Fr₄SrCdTe₄ [I222] by r2SCAN+rVV10 => enthalpy of formation -1.23 eV/atom
La2FeSnO6 [R-3] by r²SCAN (remark: not the ground state) => enthalpy of formation -2.70 eV/atom
La₂RuPd₃Ge₄ [P4̄m2] by r²SCAN => enthalpy of formation -0.83 eV/atom
ScRhB [P-62m] by r²SCAN => enthalpy of formation -0.77 eV/atom
Sc₅Mg₂Rh₂In [P4/mbm] by r²SCAN => enthalpy of formation -0.51 eV/atom
Sr3YbI8 [Cm] by r2SCAN+rVV10 => enthalpy of formation -1.85 eV/atom
Ti₂Te₃ [R3̄] by MS-B86bl (remark: doubtful: it includes the strain energy of another functional's geometry) => enthalpy of formation -0.74 eV/atom
Ga₂S₂Te [I4₁md] by AM05 => enthalpy of formation -0.61 eV/atom
NbRuBe₄ [F4̄3m] by r²SCAN => enthalpy of formation -0.43 eV/atom
Ag₂CdSiTe₃S [Cm] by r2SCAN+rVV10 => enthalpy of formation -0.26 eV/atom
BaYAuSe₃ [P2₁/m] by r2SCAN+rVV10 => enthalpy of formation -1.74 eV/atom
LiSn₂Cl₅ [P1] by PBEsol => enthalpy of formation -1.21 eV/atom
ScIn₃S₆ [R3] by r2SCAN+rVV10 => enthalpy of formation -1.10 eV/atom
G-phase Zr₆Ni₁₆Ge₇ by r²SCAN => enthalpy of formation -0.60 eV/atom
CeNiSn [Pnma] by r²SCAN => enthalpy of formation -0.63 eV/atom
In₂SnBi₂ [C2/m] by BLYP (remark: doubtful: it includes the strain energy of another functional's geometry) => enthalpy of formation 0.20 eV/atom